Simulation summary

Cu2CdSiSe4 (Pmn21), Si on Cu's site; r2SCAN with HSE06 band edges (remark: further charges may be stable); PL band width W(300 K) for electron capture by the +3 state 0.38 eV
h-BN (No. 194), manganese-on-boron substitution (Mn_{B}); HSE06; FWHM at 300 K of the luminescence from hole capture by a centre of charge -1 0.56 eV